DFT results

formula & space group & functional & real permittivity ε′ at 633 nm & Im(ε) at 633 nm \\
\hline
Ca$_{3}$Pd$_{7}$Ge$_{4}$ & C2/m, No. 12 & r2SCAN meta-GGA & -4.7 & 16 \\
Y3Zn2In2 & C2/m & r2SCAN meta-GGA & -4.3 & 10 \\
RhIrGe$_{4}$ & C2/c, No. 15 & r2SCAN meta-GGA & -8.5 & 15 \\
NiPtAu & I4mm, No. 107 & r2SCAN meta-GGA & -13 & 22 \\
Li$_{2}$Ce$_{2}$Ge$_{3}$ & Cmcm, No. 63 & r2SCAN meta-GGA & 9.7 & 18 \\
Pd$_{2}$Al$_{3}$ & I4/mmm, No. 139 & r2SCAN meta-GGA & 0.58 & 22 \\
Rh$_{3}$Zn$_{2}$In$_{2}$ & C2/m, No. 12 & r2SCAN meta-GGA & -4.9 & 17 \\
Zr$_{2}$RhAu$_{3}$ & P4mm, No. 99 & r2SCAN meta-GGA & 15 & 19 \\
BaPd$_{2}$GaAl$_{2}$ & Cmcm, No. 63 & r2SCAN meta-GGA & -2.0 & 19 \\
SrCoO3 & R-3m & r²SCAN+U & -3.7 & 9.2 \\
LiAg5Br8 & I-4 & r²SCAN+rVV10 & 1.8 & 0.76 \\
Ca$_{2}$Cu & C2/m, No. 12 & r2SCAN meta-GGA & -9.0 & 5.7 \\
Sc$_{6}$CN$_{2}$S$_{3}$ & C2/m, No. 12 & r2SCAN meta-GGA & 5.1 & 2.7 \\
Au$_{7}$Zn & Fm$\bar{3}$m, No. 225 & r2SCAN meta-GGA & -13 & 4.1 \\
MgFe$_{2}$P$_{2}$ & I4/mmm, No. 139 & r2SCAN meta-GGA & 4.5 & 16 \\
LaPtAl$_{4}$ & Cmcm, No. 63 & r2SCAN meta-GGA & -4.7 & 21 \\